DFT results

| compound | space group | theory | remark | result |
|---|---|---|---|---|
| Tl2GeS4 | C2/m | r2SCAN+rVV10 | - | theoretical density 5.47 g/cm3; decomposition energy ΔEd (compound minus competing phases) 22 meV per atom; cohesive energy of the solid 3.41 eV atom⁻¹ |
| AlSiTe3 | P-31m | r2SCAN + SOC | The undoped crystal's own electrons and holes change the coefficient by 10 μV/K or more up to 10¹⁸ per cm³ at 900 K, and the second set's often at heavier doping and lower temperature too. Those values hang on the gap, and on giving electrons and holes the same relaxation time. r2SCAN usually makes a gap too narrow. HSE06 gives these bands a gap of 1.47 eV | Seebeck coefficient at zero doping and 900 K with 1/τ(E) ∝ DOS(E) -267 μV/K |